DFT results

compound & space group & system & theory & remark & result & lab value \\
\hline
C9H11NOS & P-1 & - & r²SCAN+rVV10 & - & hole mass (at 20° from [011]) 3.7 m_e; hole mass (at 12° from [01−1]) 9.1 m_e; hole mass (at 8° from the normal to the bc plane) 15 m_e & - \\
La3RhSb & Pnma & - & r²SCAN+rVV10 & - & plasma frequency 1.67 eV; rms Fermi velocity 1.99 ×10⁵ m/s; resistivity times mean free path 37.2 ×10⁻¹⁶ Ω m²; lowest plasma frequency 1.45 eV; highest plasma frequency 1.96 eV; resistivity times mean free path along best axis 27.0 ×10⁻¹⁶ Ω m² & - \\
In4Ga2Te3Se3 & Cm & 2D form, thickness 1 layer & SOGGA & doubtful & surface ionization energy 5.22 eV & - \\
LiBa4Ge2ON5 & P1 & - & r²SCAN & - & volume 18.4 Å³ per atom & - \\
Au2Zn2Sn & P4/mbm & - & r²SCAN & - & mean Bader basin volume (Au) 21.8 Å³; mean Bader basin volume (Zn) 12.8 Å³; mean Bader basin volume (Sn) 21.2 Å³ & - \\
CrF6 & R-3 & - & LDA & - & lowest optical phonon at the zone centre (negative if imaginary) 105.5 cm⁻¹ & - \\
α-titanium carbosilicide & - & - & r²SCAN & - & bulk modulus 194 GPa & bulk modulus = 206 GPa (MAX phase) \\
WCr4Ga & F-43m & - & rev-vdW-DF2 & - & density of states within about 0.4 eV of the Fermi level 0.734 states/eV per atom & - \\
YHf4Rh5 & P4/mmm & - & r²SCAN & - & elastic constant (C11) 185 GPa; elastic constant (C12) 165 GPa; elastic constant (C13) 113 GPa; elastic constant (C33) 277 GPa; elastic constant (C44) 40.8 GPa; elastic constant (C66) 55.6 GPa & - \\
LiTlFeCl5 & C2/c & - & r²SCAN+U+rVV10 shifted to the HSE06 gap & - & calculated onset above band gap 0.03 eV; onset of direct absorption at 10 per μm 2.91 eV; direct absorption at 589 nm 0.00 per μm; efficiency of an ideal solar cell 0.5 μm thick by direct absorption 8.3 % & - \\
HfMoGe4 & C2/m & - & HSE06 & - & volume 16.3 Å³ per atom & - \\
Au5Zn & Cmmm & - & r²SCAN & - & mean interband ε2 from 800 to 2500 nm 28 & - \\
CaCu2InS4 & I-42m & - & HSE06 & - & lowest optical phonon at the zone centre (negative if imaginary) 76.77 cm⁻¹ & - \\
Sr3CuAg2As3 & R32 & -3% biaxial strain in the (10-10) plane & PBEsol & - & lowest optical phonon at the zone centre (negative if imaginary) 69.15 cm⁻¹ & - \\
CdSn2I3Br3 & Cm & - & LDA & - & electron effective mass 0.36 electron masses & - \\
CrSiF6 & P-1 & calculated at 300 K & r²SCAN+U & - & lattice thermal conductivity within one 100 nm grain (a) 3.5 W/(m K); lattice thermal conductivity within one 100 nm grain (b) 2.9 W/(m K); lattice thermal conductivity within one 100 nm grain (c) 4.7 W/(m K) & - \\
TaCrP4 & Cm & - & r²SCAN & - & elastic constant (C44) 122 GPa; elastic constant (C55) 113 GPa; elastic constant (C66) 98.1 GPa; elastic constant (C15) -0.4 GPa; elastic constant (C25) 5.2 GPa; elastic constant (C35) -0.5 GPa & - \\
BaCa2Mg & Fm-3m & - & PBEsol & - & bulk modulus 18 GPa & - \\
Na5LiO6 & R32 & - & OFR2 & - & hole mass (harmonic mean over directions) 2.886 m_e & - \\
SrCuPuS3 & Cmcm & - & r²SCAN & - & magnetic moment 0.83 μB per atom & - \\
BaLaMg2 & Pmm2 & - & r²SCAN & - & permittivity at 633 nm (ε1) -6.1; permittivity at 633 nm (ε2) 15 & - \\
CrAu6Ga & Fmmm & - & r²SCAN & - & calculated band gap 0.00 eV & - \\
P-3m1 Mg3Sb2(0001) on Fd-3m C(111) & - & - & r²SCAN+rVV10 & - & shortest distance across 2.15 Å & - \\
VNi5Rh2 & Pbam & - & r²SCAN with spin–orbit coupling & - & spin magnetisation 0.40 T & - \\
Ti5Mn3 & P4/mmm & - & r²SCAN & - & nearest neighbours (Ti–Mn) 2.53 Å & - \\
C9H21Cl2N3OPt & P-1 & - & r²SCAN+rVV10 & - & energy above hull 121 meV/atom; cohesive energy 4.21 eV/atom; density 2.23 g/cm³; formation energy with spin-orbit coupling -0.304 eV/atom & - \\
LiGdSe2 & R-3m & - & r²SCAN & - & mean Bader basin volume (Li) 4.2 Å³; mean Bader basin volume (Gd) 17.2 Å³; mean Bader basin volume (Se) 36.8 Å³ & - \\
ScGaN2 & P1 & - & PBEsol & - & calculated band gap 2.64 eV & - \\
alpha-NbO2 & I41/a & (100) surface, ending in O over O and Nb & r²SCAN & - & tensile surface stress averaged over directions 0.2 N/m & - \\
BaMgPH & P63mc & - & PBEsol & - & electron effective mass 0.39 electron masses & - \\
zeta-niobia & - & (111) surface & r²SCAN+rVV10 & - & surface ionization energy 7.72 eV & Nb2O5 (phase not stated): surface ionisation energy = 7.79 eV \\
TiSn3S6Se2 & C2/m & - & rev-vdW-DF2 & - & volume 24.1 Å³ per atom & - \\